Crystal & Symmetry & Method & Result \\
\hline
LaScGa2 & Fm-3m & vdW-DF3-opt1 & unit cell volume 353.5 Å³; number of atoms in the cell 16 \\
Be7BP3 & R3m & DFT-r2SCAN & unit cell volume (hexagonal axes, 33 atoms) 368.3 Å³; volume per atom 11.16 Å³ \\
BIn$_3$N$_2$P$_2$ & P3m1 & PET-OMAD-S (machine-learned potential) & unit cell volume (Z = 1) 134.4 Å³ \\
FeKNa$_3$O$_5$ & P$\bar{1}$ & r2SCAN+U & unit cell volume (Z = 2) 254.2 Å³; volume per atom 12.71 Å³ \\
Al$_2$LiO$_6$Sb & R3 & DFT-r2SCAN & unit cell volume (hexagonal axes, 30 atoms) 282.9 Å³ \\
Hf$_3$O$_8$ & Cmmm & SevenNet-0 (machine-learned potential) & unit cell volume (22 atoms) 309.6 Å³ \\
InNSr & P4/nmm & TM & unit cell volume 123.0 Å³; number of formula units Z 2 \\
AlNCl4 & C2/m, monoclinic & rev-vdW-DF2 & unit cell volume (24 atoms) 575.5 Å³ \\
CoGeSc & P$\bar{6}$2m & DFT-r2SCAN & unit cell volume (Z = 3) 140.5 Å³; volume per atom 15.61 Å³ \\
HfFeGe & I4/mmm & DFT-PBEsol & unit cell volume 183.9 Å³; number of atoms in the cell 12 \\
VMo2C2 & R-3m & DFT-r2SCAN & unit cell volume (hexagonal axes) 165.3 Å³; number of atoms in the cell 15 \\
Co$_2$LiSi & Fm$\bar{3}$m & DFT-PBEsol & unit cell volume 157.8 Å³; number of formula units Z 4 \\
Cd$_2$HgSSe$_3$Zn & Cm & Stillinger-Weber (force field) & unit cell volume (16 atoms) 412.0 Å³ \\
KTlLiRhF6 & F-43m & vdW-DF-C09 & unit cell volume 536.3 Å³; number of atoms in the cell 40; volume per atom 13.41 Å³ \\
CuF$_5$Sc & C2/c & r2SCAN+U & unit cell volume 359.0 Å³; number of formula units Z 4 \\
Au2AlSn & P-6m2 & DFT (LDA) & unit cell volume (4 atoms) 79.51 Å³ \\